Simulation summary

Q: What does r²SCAN+U give for B4Ho2NiO10 in P2_1/c?
A: The n-type DOS effective mass is 18 mₑ, the effective density of states for electrons at T = 300 K is 1.9e+21 per cm³, the energy difference from the first conduction band to the next with the same spin is 0.00 eV, the exchange splitting between the conduction band minima of the two spin channels is 1.49 eV, the hole effective mass is 5.8 mₑ and the hole density-of-states effective mass is 4.1 mₑ.

Q: What does r2SCAN give for Nd2Si2O7 in P21/c?
A: The n-type DOS effective mass is 2.9 mₑ, the effective density of states for electrons at T = 300 K is 1.2e+20 per cm³, the energy separation between the two lowest conduction bands is 0.00 eV, the hole effective mass is 3.7 mₑ, the hole density-of-states effective mass is 3.9 mₑ and the effective density of states for holes at T = 300 K is 1.9e+20 per cm³.

Q: What does r²SCAN+rVV10 give for bismuth pentafluoride in I4/m?
A: The mean onsite force constant of the bismuth atoms is 615 N/m and the mean onsite force constant of the fluorine atoms is 135 N/m.

Task: estimate the PBEsol result for the V_Zn⁰ defect in ordered Cd0.75Zn0.25Se0.75Te0.25 in Pmm2 (32-atom supercell, elemental reference states).
Answer: formation energy 2.59 eV

Q: What does SevenNet-0 (machine-learned potential) give for BaTl2MoWO8 in R3m (remark: doubtful: the cell and its end members may not have kept one structure)?
A: The enthalpy of mixing ΔH_mix from the R-3m end members BaTl2Mo2O8 and BaTl2W2O8 is 0.184 meV atom⁻¹.

Q: What does r²SCAN+rVV10 give for Hg3CdTe4 in P-43m?
A: The calculated bandgap energy is 0.00 eV.

Q: What does HSE06 give for the V_O⁰ defect (site 4 of 8) in AlLaO8Ta2 in Cm (simulation box of 48 atoms)?
A: The calculated maximum bandgap in the neighbourhood of the Fermi energy is 3.148 eV, the calculated energy gap between occupied and unoccupied states is 1.271 eV, the net spin magnetization integrated over the cell is 2 μ_B and the largest single-site spin moment (m_max) is 0.517 μ_B.

Task: estimate the r2SCAN result for CoLaP in P6_3/mmc.
Answer: L* value 70, CIE a* 3, colour coordinate b* 4 and metric chroma C*ab 5

Task: estimate the r²SCAN+U result for VSiO(PO4)2 in P4/ncc.
Answer: ΔHf -2.61 eV per atom

Q: What does r2SCAN give for HfLiS4Y in Imma?
A: The calculated direct gap Eg,dir with spin-orbit coupling included is 1.68 eV.

Task: estimate the r2SCAN result for LiS2Tb in R-3m.
Answer: 5d-projected electron count per Tb site in the occupied bands 1.8, 3p-projected electron count per S site in the occupied bands 4.9 and DOS-weighted average of E − E_VBM over occupied S 3p states -1.77 eV

Q: What does r²SCAN+U give for ludwigite-type BFe2MgO5?
A: The Mg-site Vzz is -1.99 ×10²¹ V/m², the Mg-site field-gradient asymmetry parameter is 0.01, the magnitude of e²qQ/h at the Mg site is 9.55 MHz, the highest nuclear quadrupole resonance frequency of magnesium is 2.87 MHz, the B-site Vzz is 2.71 ×10²¹ V/m² and the B-site field-gradient asymmetry parameter is 0.05.